{"formula": "AuRhHf4", "sg": "#123", "xc": "r²SCAN", "real part of the relative permittivity at 633 nm": 2.3, "imaginary part of the dielectric function at 633 nm": 22}
{"formula": "Na3NbS2Se2", "sg": "Fmm2", "case": "Sb substituting for Se, 1 in 8", "xc": "r²SCAN", "computed largest energy gap near the Fermi level [eV]": 0.789, "computed ε(lowest unoccupied) − ε(highest occupied) [eV]": 0.320}
{"formula": "PtRh2Co", "sg": "#119", "xc": "r²SCAN", "computed Eg (with SOC) [eV]": 0.00}
{"formula": "Zn4PtSc", "sg": "#191", "xc": "r²SCAN", "interband imaginary permittivity ε″ at 0.5 eV": 59, "interband imaginary permittivity ε″ at 0.75 eV": 51, "interband imaginary permittivity ε″ at 1 eV": 44, "interband imaginary permittivity ε″ at 1.25 eV": 39, "interband imaginary permittivity ε″ at 1.5 eV": 20, "interband imaginary permittivity ε″ at 2 eV": 16}
{"formula": "Sr2Mn2O5", "sg": "Pbam", "xc": "r²SCAN+U", "magnetic moment per atom [μB per atom]": 0.0}
{"formula": "ordered In0.5Al0.5P0.5As0.5", "sg": "#160", "xc": "HSE06", "computed bandgap energy [eV]": 2.0}
{"formula": "Si (100) covered by BaHfN2 (001)", "xc": "r²SCAN+rVV10 with HSE06 band edges", "Ev(BaHfN2) - Ev(Si) [eV]": -0.406, "Ec(BaHfN2) - Ec(Si) [eV]": 0.620}
{"formula": "RbGeSbBr6", "sg": "P312", "case": "121Sb Mössbauer spectrum", "xc": "r²SCAN+rVV10", "δ(Sb) relative to InSb [mm/s]": -9.89, "quadrupole coupling eQV_zz at the Sb site [mm/s]": 0.16, "Vzz at the Sb nucleus [×10²¹ V/m²]": -0.37, "ηQ(Sb)": 0.00}
{"formula": "ordered Ba0.75Sr0.25F2", "sg": "#139", "xc": "r²SCAN", "Fröhlich polaron constant α of conduction electrons": 4.17, "stabilisation energy of the electron polaron [meV]": 192, "polaron mass for electrons [m_0]": 1.5, "effective LO phonon energy ħω_LO [meV]": 43}
{"formula": "Ba3In3N5", "sg": "C2/c", "xc": "HSE06", "computed minimum direct energy gap [eV]": 1.69}
{"formula": "PdNF", "sg": "#2", "xc": "HSE06", "computed bandgap energy [eV]": 0.6}
{"formula": "BaSbF5", "sg": "#57", "xc": "r²SCAN shifted to the HSE06 gap", "refractive index n (λ → ∞)": 1.60, "optical dielectric constant": 2.55, "refractive index at 589 nm": 1.62, "birefringence in the long-wavelength limit": 0.041, "birefringence (λ = 589 nm)": 0.043, "V-number": 47}
{"formula": "cubic GeTe (100) on Ag2SO4 (001)", "xc": "r²SCAN+rVV10", "ideal work of separation (W_sep) [J/m^2]": 0.59, "shortest nearest-neighbor distance across the interface [Å]": 2.07, "interfacial dipole shift [eV]": -0.68}
{"formula": "TaLaCa2N4", "sg": "#31", "xc": "r²SCAN", "centre wavenumber of the strongest Raman band [cm-1]": 406, "percent area of the most intense Raman band": 16, "Raman scattering efficiency S of the strongest mode [×10⁻⁹ per cm per sr]": 210, "Raman efficiency summed over all modes [×10⁻⁹ per cm per sr]": 1300, "average electronic dielectric constant": 5.38}
{"formula": "CaB2S3O13", "sg": "#11", "xc": "r²SCAN", "electron effective mass along a direction 6° from [001] [m_0]": 0.55, "electron effective mass m* along a direction tilted 6° from the reciprocal axis a* [m_0]": 0.63, "effective mass of electrons along the crystallographic b axis [m_0]": 0.79}
{"formula": "PbPdF4", "sg": "I4/mcm", "xc": "r²SCAN", "modulus of rigidity [GPa]": 18.0, "Young's modulus [GPa]": 50.0, "Poisson's ratio ν": 0.39, "ρ [g/cc]": 6.90, "inverse volume compressibility [GPa]": 74.9, "AU": 0.65, "measured": "density 6.92 g/cm³ (KBrF4 type, X-ray)"}